First-principles data

When tetragonal ordered BaZn2In0.5Ga1.5 (P-4m2, No. 115) is calculated with r²SCAN, the states at the Fermi level is 0.44 per eV per atom.
We ran r²SCAN on Y2NbMnSi2 (P-4m2) and found that its states at the Fermi level is 0.46 per eV per atom.